Computed values

When tetragonal HgAl2Te4 in I-4 is calculated with DFT-PBEsol, the bulk modulus is 30 GPa.
We ran DFT-PBEsol on perovskite-type Sc3InB and found that its bulk modulus is 82 GPa.
We ran DFT-PBEsol on cubic zinc(II) sulfide (ε_biax = +2% in the (001) plane) and found that its bulk modulus is 75 GPa. Experiment gives unstrained ZnS (zincblende, F-43m) a bulk modulus of 77.6 GPa.
We ran DFT-PBEsol on platinum and found that its bulk modulus is 290 GPa. As measured, it has a bulk modulus of 278.3 GPa (fcc).
We ran DFT-PBEsol on rutile germanium oxide (under 6 GPa pressure) and found that its bulk modulus is 261 GPa. In experiments on GeO2 (rutile type, P42/mnm), the bulk modulus is 265 GPa (K' fixed at 4, high-pressure X-ray diffraction).
We ran DFT (LDA) on tetragonal Ti2CN in P4/mmm (cell parameters taken from Zr2CN) and found that its bulk modulus is 84 GPa.
We ran DFT-PBE on tetragonal SmCo2Ge2 in I4/mmm and found that its bulk modulus is 125 GPa.
When L21 Co2TiGe is calculated with DFT (r2SCAN), the bulk modulus is 199 GPa.